First-principles data

At the DFT-r2SCAN level, Ca3Y3Pt4 (space group Amm2, no. 38) shows a resistivity times mean free path along worst axis of 28.7 ×10⁻¹⁶ Ω m².

At the DFT-r2SCAN level, MnGaGe (space group I4/mmm) shows a resistivity times mean free path along worst axis of 13.6 ×10⁻¹⁶ Ω m² and a spin polarisation of current of 27 %.

At the DFT-r2SCAN level, MgW2Rh9 (space group P4/mmm, no. 123) shows a resistivity times mean free path along worst axis of 15.0 ×10⁻¹⁶ Ω m².

According to DFT-r2SCAN, FeRh4CuIn2 (space group P4/mmm, no. 123) has a resistivity times mean free path along worst axis of 17.4 ×10⁻¹⁶ Ω m² and a spin polarisation of current of 47 %.

At the DFT-r2SCAN level, La2Ir3Al5 (space group Ibam) shows a resistivity times mean free path along worst axis of 32.3 ×10⁻¹⁶ Ω m².

At the DFT-r2SCAN level, Mg3ZrPd12 (space group P4/mmm) shows a resistivity times mean free path along worst axis of 23.3 ×10⁻¹⁶ Ω m².

According to DFT-r2SCAN, NbV3C2 (space group Imma, no. 74) has a resistivity times mean free path along worst axis of 12.3 ×10⁻¹⁶ Ω m².

According to DFT-r2SCAN, Mg2BiSe (space group R-3m) has a resistivity times mean free path along worst axis of 979 ×10⁻¹⁶ Ω m².

At the DFT-r2SCAN level, Sr4Pd4Sn3 (space group C2/c, no. 15) shows a resistivity times mean free path along worst axis of 42.6 ×10⁻¹⁶ Ω m².

According to r2SCAN+rVV10, La5PTe5 (space group C2/m, no. 12) has a resistivity times mean free path along worst axis of 40.4 ×10⁻¹⁶ Ω m².

According to r2SCAN+rVV10, La6CoPt2Br3 (space group C2/m, no. 12) has a resistivity times mean free path along worst axis of 152 ×10⁻¹⁶ Ω m² and a spin polarisation of current of -11 %.

According to DFT-r2SCAN, ZrPd6Zn (space group P4/mmm, no. 123) has a resistivity times mean free path along worst axis of 17.9 ×10⁻¹⁶ Ω m².

According to DFT-r2SCAN, PtCu2Ga2 (space group C2/m, no. 12) has a resistivity times mean free path along worst axis of 14.0 ×10⁻¹⁶ Ω m².

At the DFT-r2SCAN level, Mg2CoIrGe2 (space group Ibam, no. 72) shows a resistivity times mean free path along worst axis of 25.7 ×10⁻¹⁶ Ω m².

According to DFT-r2SCAN, Ca2Mg2Cu3 (space group C2/m) has a resistivity times mean free path along worst axis of 22.4 ×10⁻¹⁶ Ω m².

According to DFT-r2SCAN, Ga2Sn (space group I4/mmm) has a resistivity times mean free path along worst axis of 8.59 ×10⁻¹⁶ Ω m².

According to DFT-r2SCAN, Y6Ag5In (space group Cmmm, no. 65) has a resistivity times mean free path along worst axis of 22.9 ×10⁻¹⁶ Ω m².

At the DFT-r2SCAN level, La2Ir4CuGa3 (space group P-4m2, no. 115) shows a resistivity times mean free path along worst axis of 54.1 ×10⁻¹⁶ Ω m².

At the DFT-r2SCAN level, NiRu3As4 (space group Pm, no. 6) shows a resistivity times mean free path along worst axis of 48.6 ×10⁻¹⁶ Ω m².

At the DFT-r2SCAN level, Mg6Ni2Rh (space group Immm, no. 71) shows a resistivity times mean free path along worst axis of 21.4 ×10⁻¹⁶ Ω m².

At the DFT-r2SCAN level, La5Ga2Sn5 (space group C2/m, no. 12) shows a resistivity times mean free path along worst axis of 45.8 ×10⁻¹⁶ Ω m².

According to DFT-r2SCAN, Sr2Mg2Ga (space group C2/c, no. 15) has a resistivity times mean free path along worst axis of 50.9 ×10⁻¹⁶ Ω m².

According to DFT-r2SCAN, Rh2Pt8Ag (space group C2/m, no. 12) has a resistivity times mean free path along worst axis of 10.8 ×10⁻¹⁶ Ω m² and a spin polarisation of current of 24 %.

According to DFT-r2SCAN, Y3Ni8Rh (space group R-3m, no. 166) has a resistivity times mean free path along worst axis of 19.2 ×10⁻¹⁶ Ω m² and a spin polarisation of current of -3 %.

According to DFT-r2SCAN, Sc2Mg2Ag2CdTl (space group P-4m2, no. 115) has a resistivity times mean free path along worst axis of 20.5 ×10⁻¹⁶ Ω m².

According to DFT-r2SCAN, Y6Pt2S (space group P2_1/c, no. 14) has a resistivity times mean free path along worst axis of 39.3 ×10⁻¹⁶ Ω m² and a spin polarisation of current of -14 %.

According to DFT-r2SCAN, V2IrC (space group R3m, no. 160) has a resistivity times mean free path along worst axis of 22.4 ×10⁻¹⁶ Ω m².

At the DFT-r2SCAN level, TiWC2 (space group R-3m, no. 166) shows a resistivity times mean free path along worst axis of 13.5 ×10⁻¹⁶ Ω m².

At the DFT-r2SCAN level, Sc6MgHf (space group P4/mmm, no. 123) shows a resistivity times mean free path along worst axis of 44.0 ×10⁻¹⁶ Ω m² and a spin polarisation of current of -2 %.

According to DFT-r2SCAN, Hf2Pd2Ge (space group P4/mbm) has a resistivity times mean free path along worst axis of 38.5 ×10⁻¹⁶ Ω m².

At the DFT-r2SCAN level, SrMg6Ge2 (space group P4/mmm) shows a resistivity times mean free path along worst axis of 20.2 ×10⁻¹⁶ Ω m².

According to DFT-r2SCAN, TmNi3Ga2 (space group P6/mmm) has a resistivity times mean free path along worst axis of 41.1 ×10⁻¹⁶ Ω m².